DFT results

r²SCAN predicts that the GaN/amorphous Ta₀.₅Ti₀.₅O₁.₆₄N₀.₄₁ interface (remark: a learned potential made the glass) has a dielectric layer mass density of 5.967 g/cc and an insulator's high-frequency relative permittivity ε∞ of 5.340.

TM gives a (010)-oriented surface of NbWPd₂Si₂ (P2₁/m, #11) (t_film = 5.5 Å) a WF of 4.6 eV.

GGA-PBEsol gives ordered Hf₀.₂₅Zr₀.₂₅Ti₀.₅N (Cmmm, #65) a lowest q = 0 optical phonon frequency ν_opt (minus sign if imaginary) of 104.8 cm^-1, a λep of 0.849 and a mean free path of electrons at 300 K of 3.514 nm.

r2SCAN+SOC predicts that a Mo substitutional on vanadium in Hf₂Nb₂VC₅ (R3m, #160) (sublattice concentration 1/4) (remark: doubtful: it includes the strain energy of another functional's geometry) has a substitutional energy of 0.7 eV.

r2SCAN+rVV10 predicts that Im-3m Mo(111) on P21/c Ba2Bi2O5(10-1) (remark: this method failed a lab check: work of separation) has a work of separation (WoS) of 2.36 J/m².

r2SCAN+rVV10 predicts that IrBrF₂ (C2/m, #12) has a ΔHf of -1.1 eV/atom.

SevenNet-l3i5 (machine-learned potential) predicts that MoMn₂Al₅ (I4/mmm, #139) has an isotropic shear modulus μ (Hill approximation) of 44.33 GPa, an isotropic Young's modulus in the Voigt–Reuss–Hill (VRH) scheme of 120.5 GPa, a C11 of 189.4 GPa, a C12 of 133.6 GPa, a C13 of 121.6 GPa and a C33 of 158.0 GPa.

r2SCAN+rVV10 gives Rb₂HgPo (Fm-3m, #225) a ΔHf of -0.8 eV/atom.